Computed values

* MgNbGa2 (space group P4/mmm): MACE-MPA-0 (machine-learned potential) unit cell volume (4 atoms) 66.91 Å³
* ikunolite (Bi4S3) (space group R-3m): rev-vdW-DF2 unit cell volume (hexagonal axes) 596.4 Å³, number of formula units Z 3
* Ba3PbSe4 (space group Pm-3m): DFT (PBEsol) unit cell volume (8 atoms) 269.2 Å³
* LiAg3Lu4Te8 (space group P-3m1): HSE06 hybrid DFT (remark: doubtful: the cell may not be fully relaxed) unit cell volume 444.0 Å³, number of formula units Z 1
* ordered Hf0.5Zr0.5Si (space group P21/c): PET-MAD-S 1.6 (machine-learned potential) unit cell volume (16 atoms) 276.9 Å³
* Y3ScSb4 (space group Pm-3m): DFT (PBEsol) unit cell volume (Z = 1) 221.6 Å³, volume per atom 27.71 Å³
* PbZn15Ta8N24 (space group P1): HSE06 hybrid DFT unit cell volume (48 atoms) 625.9 Å³
* Sc2Mn3Al (space group C2): r2SCAN meta-GGA unit cell volume (Z = 2) 211.8 Å³